{"compound": "Sr3Si5", "space_group": "Cmcm", "method": "r²SCAN", "conventional cell volume [Å³]": 784.3, "number of atoms in the cell": 32}
{"compound": "ordered Mg₀.₅Cd₀.₅Te", "space_group": "#122", "method": "r²SCAN", "unit cell volume [Å³]": 552.0, "number of atoms in the cell": 16}
{"compound": "SnPd₃NiAg", "space_group": "#160", "method": "PBEsol", "unit-cell volume (hexagonal axes) [Å³]": 283.6, "number of formula units Z": 3}
{"compound": "CdBaO₂", "space_group": "#152", "method": "r²SCAN", "unit cell volume (12 atoms) [Å³]": 236.8}
{"compound": "CoMn₂", "space_group": "#141", "method": "PBEsol", "remark": "not the ground state; doubtful", "volume of the unit cell (Z = 8) [Å³]": 249.9}
{"compound": "RuLa₂I₂", "space_group": "#166", "method": "r2SCAN+rVV10", "unit cell volume (hexagonal axes, 15 atoms) [Å³]": 516.0, "volume per atom [Å³]": 34.40}
{"compound": "SmCs₂F₅", "space_group": "#62", "method": "r2SCAN+rVV10", "cell volume [Å³]": 649.0, "number of formula units Z": 4, "volume per atom [Å³]": 20.28}
{"compound": "GaInAsN", "space_group": "#24", "method": "PET-OMAD-S (machine-learned potential)", "unit cell volume (16 atoms) [Å³]": 294.5}
{"compound": "Ca2HfTiSb4", "space_group": "P2/m", "method": "HSE06", "unit cell volume [Å³]": 216.7, "number of atoms in the cell": 8, "volume per atom [Å³]": 27.09}
{"compound": "anti-Ruddlesden–Popper Ca₄As₂O", "method": "r²SCAN", "unit cell volume [Å³]": 318.5, "number of formula units Z": 2}
{"compound": "MgCaSrPAs", "space_group": "#36", "method": "HSE06", "unit cell volume [Å³]": 519.6, "number of atoms in the cell": 20}
{"compound": "InScO₃", "space_group": "#155", "method": "PBE", "volume of the unit cell (hexagonal axes) [Å³]": 377.7, "number of atoms in the cell": 30}
{"compound": "Zr₃HfC₂N₂", "space_group": "#65", "method": "HSE06", "cell volume V (16 atoms) [Å³]": 196.5}
{"compound": "VNaRbTe₃", "space_group": "#63", "method": "r2SCAN+rVV10", "volume of the conventional unit cell (Z = 4) [Å³]": 872.6, "volume per atom [Å³]": 36.36}
{"compound": "Mn₂Ca₁₀N₇", "space_group": "#164", "method": "r²SCAN", "cell volume V (19 atoms) [Å³]": 380.0}
{"compound": "Al₅InAs₃Sb₃", "space_group": "#156", "method": "MS1", "unit cell volume (12 atoms) [Å³]": 328.7, "volume per atom [Å³]": 27.39}
{"compound": "WNbSe₄", "space_group": "#187", "method": "PBE+D3(BJ)", "cell volume (6 atoms) [Å³]": 122.5}
{"compound": "Cu2Te", "space_group": "P-3m1", "method": "r²SCAN", "unit cell volume [Å³]": 117.7, "number of formula units Z": 2}
{"compound": "Fe₆MnGe₆", "space_group": "#191", "method": "r²SCAN", "cell volume V [Å³]": 176.7, "number of atoms in the cell": 13}
{"compound": "WNi3AlGa", "space_group": "P4mm", "method": "r²SCAN", "unit cell volume [Å³]": 73.19, "number of atoms in the cell": 6}
{"compound": "Zn₃NiMg₂", "space_group": "#166", "method": "LDA", "volume of the conventional unit cell (hexagonal axes, Z = 3) [Å³]": 256.7}
{"compound": "fluorite-type Al₂Pt", "space_group": "#225", "method": "r²SCAN", "cell volume V (12 atoms) [Å³]": 205.8}
{"compound": "VO₂(R)", "method": "PBE", "volume of the conventional unit cell [Å³]": 59.63, "number of formula units Z": 2, "volume per atom [Å³]": 9.939}
{"compound": "WS₃", "space_group": "#60", "method": "r2SCAN+D3(BJ)", "unit cell volume (32 atoms) [Å³]": 765.1, "volume per atom [Å³]": 23.91}
{"compound": "Sc3In2N5", "space_group": "I4/mmm", "method": "revTPSS", "volume of the unit cell [Å³]": 240.5, "number of formula units Z": 2, "volume per atom [Å³]": 12.03}
{"compound": "PtSeTe", "space_group": "#12", "method": "HSE06+D3(BJ)", "volume of the unit cell (Z = 4) [Å³]": 257.4}
{"compound": "Rh", "method": "PBEsol", "cell volume [Å³]": 54.52, "number of atoms in the cell": 4}
{"compound": "NiV₃Si₄", "space_group": "#146", "method": "PBE", "volume of the unit cell (hexagonal axes, 24 atoms) [Å³]": 309.4, "volume per atom [Å³]": 12.89}
{"compound": "Sc3Fe4Si4", "space_group": "Immm", "method": "PBE", "cell volume (22 atoms) [Å³]": 321.2}
{"compound": "Sn₂CdCuSb₄", "space_group": "#82", "method": "rev-vdW-DF2", "unit cell volume [Å³]": 538.0, "number of formula units Z": 2, "volume per atom [Å³]": 33.63}
{"compound": "Si₅C₂Ge₂Sn", "space_group": "#160", "method": "PET-MAD-S 1.6 (machine-learned potential)", "volume of the unit cell (hexagonal axes) [Å³]": 519.8, "number of atoms in the cell": 30, "volume per atom [Å³]": 17.33}
{"compound": "Cu3PO4", "space_group": "P-3m1", "method": "rVV10", "cell volume V [Å³]": 189.4, "number of formula units Z": 2, "volume per atom [Å³]": 11.84}